Formula; Method; Interface separation energy [J m⁻²]; Smallest cross-interface atomic separation [Å]; Interface dipole [eV]
film of sillenite Bi12SiO20(110) on tetragonal CuBSe2(110); r2SCAN+rVV10; 0.543; 1.27; -1.09